First-principles data

| crystal | space group | theory | result |
|---|---|---|---|
| BaPt2SnBi | P21/m, monoclinic | r2SCAN+rVV10 | elastic constant (C46) -8.6 GPa |
| Cu3MnO6 | P21/c, monoclinic | r2SCAN+U | elastic constant (C11) 283 GPa; elastic constant (C12) 119 GPa; elastic constant (C13) 106 GPa; elastic constant (C22) 341 GPa; elastic constant (C23) 121 GPa; elastic constant (C33) 177 GPa |